Simulation summary

Within r2SCAN+rVV10, a-Al$_{0.32}$Zn$_{0.25}$P$_{0.23}$B$_{0.2}$O$_{1.6}$ (remark: a learned potential made the glass) is found to have a vibrational entropy (300 K) of 1.90 k_B per atom and an E$_{ZPE}$ of 97.8 meV/atom.
Within r2SCAN+rVV10, a-Si$_{0.44}$Se$_{0.26}$Ge$_{0.16}$Te$_{0.14}$ (remark: a learned potential made the glass) is found to have a vibrational entropy (300 K) of 3.88 k_B per atom and an E$_{ZPE}$ of 40.5 meV/atom.
Within r2SCAN+rVV10, a-As$_{0.35}$Se$_{0.32}$Ge$_{0.23}$In$_{0.1}$ (remark: a learned potential made the glass) is found to have a vibrational entropy (300 K) of 4.74 k_B per atom and an E$_{ZPE}$ of 27.1 meV/atom.
a-Sn$_{0.38}$Ga$_{0.26}$In$_{0.2}$Zn$_{0.16}$O$_{1.61}$ was studied in r2SCAN+rVV10 (remark: a learned potential made the glass), where its vibrational entropy (300 K) equals 2.47 k_B per atom and its E$_{ZPE}$ equals 66.2 meV/atom.
Ta$_{0.68}$B$_{0.32}$ amorphous alloy was studied in DFT-r2SCAN (remark: a learned potential made the glass), where its vibrational entropy (300 K) equals 3.49 k_B per atom and its E$_{ZPE}$ equals 48.8 meV/atom.
a-Hf$_{0.5}$Si$_{0.24}$Ba$_{0.15}$Ti$_{0.11}$O$_{1.85}$ was studied in r2SCAN+rVV10 (remark: a learned potential made the glass), where its vibrational entropy (300 K) equals 2.41 k_B per atom and its E$_{ZPE}$ equals 74.7 meV/atom.
amorphous silicon zirconium oxynitride (Zr/(Si+Zr) = 0.22, N/(N+O) = 0.35) was studied in r2SCAN+rVV10 (remark: a learned potential made the glass), where its vibrational entropy (300 K) equals 1.66 k_B per atom and its E$_{ZPE}$ equals 98.9 meV/atom.
a-B$_{0.53}$Si$_{0.41}$P$_{0.06}$O$_{1.76}$ was studied in r2SCAN+rVV10 (remark: a learned potential made the glass; the cells have voids), where its vibrational entropy (300 K) equals 1.67 k_B per atom and its E$_{ZPE}$ equals 118 meV/atom.